DFT results

1. intermetallic V$_{4}$WRu [Cmmm, No. 65]: HSE conventional cell volume (Z = 2) 160.7 Å³
2. intermetallic Ti$_{6}$PdAl [C2/m, No. 12]: r²SCAN cell volume V (16 atoms) 263.8 Å³, volume per atom 16.49 Å³
3. intermetallic FePdNi [Cmcm, No. 63]: GGA-PBEsol volume of the conventional unit cell (Z = 4) 146.5 Å³, volume per atom 12.21 Å³
4. hafnium gallium silicide (Hf$_{2}$GaSi$_{2}$) [Immm, No. 71]: GGA-PBEsol volume of the conventional unit cell (Z = 2) 164.9 Å³, volume per atom 16.49 Å³
5. intermetallic HfZrFe$_{2}$Cu [Cc, No. 9]: r²SCAN cell volume V (20 atoms) 304.3 Å³
6. intermetallic Pt$_{3}$Ga$_{7}$ [Im$\bar{3}$m, No. 229]: r²SCAN volume of the conventional unit cell 680.8 Å³, number of formula units Z 4
7. alpha-MnMoO$_{4}$: rev-vdW-DF2 unit cell volume (48 atoms) 674.4 Å³, volume per atom 14.05 Å³
8. Sr2MgH6 [P-3m1]: r²SCAN unit-cell volume (Z = 1) 108.5 Å³
9. cubic BAs [F-43m]: PET-OMAD-S (machine-learned potential) volume of the unit cell 109.1 Å³, number of atoms in the cell 8, volume per atom 13.64 Å³
10. bismuth copper cobalt oxide (Bi$_{2}$CuCoO$_{6}$) [P1, No. 1]: r2SCAN+U+rVV10 volume of the conventional unit cell 251.4 Å³, number of formula units Z 2
11. GaSeBr [R3m, No. 160]: HSE06+D3 cell volume (hexagonal axes) 238.6 Å³, number of formula units Z 3
12. Eu$_{2}$SeF$_{2}$ [P$\bar{3}$m1, No. 164]: r²SCAN cell volume 106.1 Å³, number of formula units Z 1
13. Co2RuAl3 [P4/mmm]: mBEEF unit cell volume 71.16 Å³, number of atoms in the cell 6, volume per atom 11.86 Å³
14. Mg2NiMn3O8 [C2/m]: r²SCAN volume of the conventional unit cell (Z = 2) 292.0 Å³
15. magnesium calcium oxide (MgCaO$_{2}$) [R$\bar{3}$m, No. 166]: rigid-ion Morse (force field) conventional cell volume (hexagonal axes, 12 atoms) 138.5 Å³, volume per atom 11.54 Å³
16. hexagonal ErCu₄Be intermetallic [P6̄m2, No. 187]: r²SCAN cell volume V (6 atoms) 82.62 Å³